Computed values

Task: estimate the r2SCAN result for orthorhombic YScSn₂ (No. 26).
Answer: E_hull 85 meV per atom, atomisation energy per atom 4.38 eV atom⁻¹, density of states at the Fermi energy 0.47 per eV per atom, unrenormalized Sommerfeld coefficient γ0 4.48 mJ/(mol K²), crystallographic density Dx 5.99 g/cm3 and heat of formation with spin-orbit effects included -0.713 eV atom⁻¹